First-principles data

r²SCAN predicts that Ag2ZnSnS4 in I-42m (+1.5% biaxial strain in the (001) plane) has a lowest optical phonon frequency at Γ (imaginary shown as negative) of 45.32 cm^-1. a dielectric-dependent hybrid + spin-orbit coupling gives the junction between β-AlGaO3 and β-Al0.5In0.25Ga1.25O3, (010) orientation, at the in-plane lattice constant of β-AlGaO3 an Ec(second layer) - Ec(first layer) of -0.971 eV, a computed band gap of the first layer of 6.405 eV and a computed band gap of the second layer of 5.250 eV. r²SCAN gives Y2Fe3RhGe4(112) surface in Ibam a surface energy per unit area of 1.3 J/m². r2SCAN+rVV10 with HSE06 band edges gives Fm-3m MgO(100) on F-43m GaAs(100), fit 2 an Ev(film) - Ev(substrate) of -3.10 eV and an Ec(film) - Ec(substrate) of 2.29 eV. Experiment gives the interface of GaAs with MgO a valence band offset of 4.2 eV (GaAs's edge is the higher, n-type GaAs). Experiment gives the interface of MgO with GaAs a conduction band offset of 2.2 eV (in size, (001) face, MgO on GaAs(001), photoemission).